Simulation summary

r2SCAN gives Sc3Mg [P63/mmc] a cell volume V (Z = 2) of 194.2 Å³.
PET-OMat-S (machine-learned potential) gives zinc-blende aluminium antimonide a unit cell volume of 241.8 Å³, a number of formula units Z of 4 and a volume per atom of 30.23 Å³.
r2SCAN gives FeRuSrO6 [No. 163] a volume of the conventional unit cell (18 atoms) of 235.8 Å³ and a volume per atom of 13.10 Å³.
MS0 predicts that Hg6Sr2RaAs6 [No. 162] has a unit cell volume (Z = 1) of 404.2 Å³.
MACE-MPA-0 (machine-learned potential) gives Co3Cu5 [R-3m] a unit cell volume (hexagonal axes) of 277.1 Å³, a number of atoms in the cell of 24 and a volume per atom of 11.55 Å³.
r2SCAN+rVV10 gives HgTl2Br4 [No. 4] a cell volume V of 473.2 Å³, a number of atoms in the cell of 14 and a volume per atom of 33.80 Å³.
HSE06 predicts that Au2RhBa [No. 166] has a unit cell volume (hexagonal axes) of 303.2 Å³ and a number of formula units Z of 3.
r2SCAN+U gives ScNiO3 [No. 14] a cell volume V of 192.0 Å³, a number of atoms in the cell of 20 and a volume per atom of 9.600 Å³.